{"compound": "BaSn3O4", "space_group": "No. 190", "method": "HSE06", "volume [Å³/atom]": 20}
{"compound": "delafossite CuGaO2", "space_group": "R-3m", "method": "PBEsol", "lowest optical phonon at the zone centre (negative if imaginary) [cm⁻¹]": 130.5, "mean lattice thermal conductivity at 300 K [W/(m K)]": 29.19, "lattice thermal conductivity across the c axis at 300 K [W/(m K)]": 21.83, "mean lattice thermal conductivity at 300 K with a single isotope of each element [W/(m K)]": 29.73}
{"compound": "Na9O2Br3", "space_group": "No. 164", "method": "HSE06", "calculated least direct gap [eV]": 1.53, "calculated band gap with spin-orbit coupling [eV]": 0.98}
{"compound": "Rb2CdP2O7", "space_group": "No. 14", "method": "r2SCAN", "bulk over shear modulus": 2.35, "longitudinal sound speed [km/s]": 3.93, "transverse sound speed [km/s]": 2.05, "mean sound speed [km/s]": 2.29, "Debye temperature [K]": 263, "minimum lattice thermal conductivity [W/(m K)]": 0.66}
{"compound": "Ti2TaZn2", "space_group": "I4/mmm", "method": "r2SCAN", "states at the Fermi level [per eV per atom]": 0.68}
{"compound": "GdTaO4(001) deposited on MoSe2(0001)", "method": "r²SCAN+rVV10 with HSE06 band edges", "remark": "4f levels left out", "valence offset (film less substrate) [eV]": -2.82, "conduction offset (film less substrate) [eV]": 1.38}
{"compound": "CdTeSe (51.4% Se)", "space_group": "No. 216", "system": "disordered solid solution", "method": "HSE06", "calculated band gap [eV]": 1.4}
{"compound": "Sr2CaAg3Bi4", "space_group": "No. 115", "method": "r²SCAN+rVV10", "interband ε2 (0.5 eV)": 5.5, "interband ε2 (0.75 eV)": 13, "interband ε2 (1 eV)": 7.3, "interband ε2 (1.25 eV)": 7.0, "interband ε2 (1.5 eV)": 7.1, "interband ε2 (2 eV)": 14}